compound  space group  theory  remark  result
Ag₁₆Be₈Si₈Te₃₁Se  No. 1  HSEsol  -  cell volume 1723 Å³; number of formula units Z 1
Zr₆Pd₇Al₁₆  No. 225  r2SCAN+rVV10  -  cell volume 1880 Å³; number of atoms in the cell 116
YSbTeSe  No. 160  GGA-PBEsol  -  cell volume (hexagonal axes, 12 atoms) 340.2 Å³; volume per atom 28.35 Å³
SrMg₂BiSb  No. 63  SCAN+rVV10  -  cell volume 591.8 Å³; number of atoms in the cell 20
KLaHfScO₆  No. 216  GGA-PBEsol  -  cell volume (Z = 4) 544.6 Å³; volume per atom 13.62 Å³
NiCd₂Al  No. 6  GGA-PBEsol  -  cell volume 137.1 Å³; number of formula units Z 2
LiY₃Pd₂Cd₂  No. 166  GGA-PBE  -  cell volume (hexagonal axes) 576.5 Å³; number of atoms in the cell 24
triclinic TlSbS₂  -  HSEsol  -  cell volume (16 atoms) 421.3 Å³; volume per atom 26.33 Å³
SrCa₂PbSe₃S  No. 123  r2SCAN meta-GGA  -  cell volume 221.2 Å³; number of atoms in the cell 8; volume per atom 27.65 Å³
NbFeP  No. 216  r2SCAN meta-GGA  -  cell volume 168.8 Å³; number of formula units Z 4
MgZnCd₄O₆  No. 8  PBE+D3  doubtful: the cell isn't fully relaxed  cell volume 365.9 Å³; number of formula units Z 2
elpasolite K₂LiAlF₆  -  r2SCAN meta-GGA  -  cell volume 477.6 Å³; number of formula units Z 4
La3Ag2Ga4  C2/m  PET-OMat-S (machine-learned potential)  -  cell volume (Z = 2) 432.9 Å³
TlSbAsO6  P312  r2SCAN+rVV10  -  cell volume (9 atoms) 117.4 Å³; volume per atom 13.04 Å³
KPdO₂(NO₃)  No. 143  r2SCAN meta-GGA  -  cell volume 341.3 Å³; number of atoms in the cell 24
HfTiNb₂Si₄  No. 6  GGA-PBEsol  -  cell volume 122.7 Å³; number of formula units Z 1